Calculated properties

titanium manganese phosphide (TiMnP) (P-62m, no. 189) by DFT-r2SCAN → unscreened plasma energy of free electrons 2.27 eV, lowest plasmon 20.99 eV, sunlight absorbed by an opaque piece 44 %, daylight through a 10 nm film 22 %, mean interband ε2 from 800 to 2500 nm 38